DFT results

Pu2PCl2 in R-3m by r2SCAN+rVV10 -> magnetic moment 0.00 μB/formula unit
Ni19Ge12 in C2 by r2SCAN meta-GGA -> magnetic moment 0.00 μB/formula unit
Fe(BF4)F in C2/c by r2SCAN+U -> magnetic moment 0.00 μB/formula unit
DyMgCoNi3 in R3m by r2SCAN meta-GGA (remark: 4f moments left out) -> magnetic moment 2.30 μB/formula unit